Computed values

We ran DFT-r2SCAN on the (12-35) face of CoFe2Mn2 in R-3m and found that its E_vac − EF is 4.01 eV.

When NbNpTlO6 in P-31c is calculated with r2SCAN+U, the Np local moment is 1.06 μB and the O local moment is -0.05 μB.

We ran DFT-r2SCAN on InK6O4 in P6_3mc and found that its interstitial electron count per f.u. is 0.23.

When WMo in Cmmm is calculated with DFT-r2SCAN, the enthalpy of formation is 0.00 eV atom⁻¹.

We ran DFT-r2SCAN on Zr5Te4 in I4/m and found that its mean CLTE (1000 K) is 11.6 ×10⁻⁶ K⁻¹ and its mean CLTE (1300 K) is 11.8 ×10⁻⁶ K⁻¹.

We ran DFT-HSE06 on the (001) face of Ruddlesden-Popper strontium orthotitanate (O-terminated, with Sr beneath, from the bulk band edges) and found that its surface electron affinity (EA) is 1.21 eV.

When C13H10Cl2O3S in P-1 is calculated with r2SCAN+rVV10, the electron effective mass m* is 7.50 m_0.

We ran GW (G0W0 from r2SCAN) on ordered Ge0.25Si0.75 in P-4m2 and found that its calculated minimum vertical gap between the valence and conduction bands is 1.35 eV, its quasiparticle renormalization factor Z at the VBM is 0.78, its quasiparticle renormalization factor Z at the CBM is 0.79, its calculated band gap with SOC is 1.04 eV and its calculated lowest direct bandgap including spin-orbit interaction is 1.31 eV.